Calculated properties

Task: estimate the r2SCAN, averaged at 300 K, over all directions result for Ra2PbTiO6 in Amm2.
Answer: mean hole mass 2.20 mₑ